Computed values

r²SCAN+U predicts that orthorhombic SrFe3(PO4)3 in Imma (evaluated at temperature T = 600 K) has a κ_ph ∥ a of 1.9 W/mK, a lattice thermal conductivity κ_l in the b direction of 1.7 W/mK and a lattice thermal conductivity κ_l in the c direction of 2.4 W/mK. r2SCAN gives monoclinic NaSr2AlP3 in C2/m (evaluated at temperature T = 600 K) a κ_ph ∥ a of 0.69 W/mK, a lattice thermal conductivity κ_l in the b direction of 0.80 W/mK and a lattice thermal conductivity κ_l in the c direction of 0.71 W/mK. r2SCAN gives pyrite-type zinc diselenide (evaluated at temperature T = 300 K) a lattice contribution to the thermal conductivity of 1.4 W/mK, an isotopically pure κ_ph of 1.4 W/mK, a κ_L at 100 nm grain size of 1.1 W/mK, a lattice thermal diffusivity of 0.75 mm²/s, an isochoric volumetric heat capacity of 1.90 MJ/(m³ K) and an anharmonic phonon linewidth as a percentage of phonon frequency (weighted by heat capacity) of 5.7. r2SCAN gives MoB-type tungsten monoboride (evaluated at temperature T = 600 K) (remark: metallic, and in good metals electrons carry most of the heat; by r2SCAN, their part is 49 W/(m K) at 300 K; the lattice part leaves out scattering by electrons, so may be too high) a lattice contribution to the thermal conductivity of 12 W/mK, an isotopically pure κ_ph of 12 W/mK, a κ_L at 100 nm grain size of 8.3 W/mK, a lattice thermal diffusivity of 3.3 mm²/s, an isochoric volumetric heat capacity of 3.69 MJ/(m³ K) and an anharmonic phonon linewidth as a percentage of phonon frequency (weighted by heat capacity) of 2.2. r²SCAN+rVV10 predicts that monoclinic SnSeS in C2/m (evaluated at temperature T = 600 K) has a κ_ph ∥ a of 0.90 W/mK, a lattice thermal conductivity κ_l in the b direction of 5.5 W/mK and a lattice thermal conductivity κ_l in the c direction of 5.7 W/mK. r2SCAN predicts that orthorhombic Cu2MgSiSe2S2 in Fmm2 (evaluated at temperature T = 300 K) has a lattice contribution to the thermal conductivity of 5.6 W/mK, an isotopically pure κ_ph of 5.6 W/mK, a κ_L at 100 nm grain size of 2.7 W/mK, a lattice thermal diffusivity of 3.0 mm²/s, an isochoric volumetric heat capacity of 1.84 MJ/(m³ K) and an anharmonic phonon linewidth as a percentage of phonon frequency (weighted by heat capacity) of 2.4. r²SCAN+U gives monoclinic CoTeO4 in P21/c (evaluated at temperature T = 300 K) a κ_ph ∥ a of 13 W/mK, a lattice thermal conductivity κ_l in the b direction of 15 W/mK and a lattice thermal conductivity κ_l in the c direction of 20 W/mK. r²SCAN+rVV10 gives monoclinic vanadyl arsenate in P21/c (evaluated at temperature T = 300 K) a κ_ph ∥ a of 9.8 W/mK, a lattice thermal conductivity κ_l in the b direction of 2.6 W/mK and a lattice thermal conductivity κ_l in the c direction of 9.6 W/mK.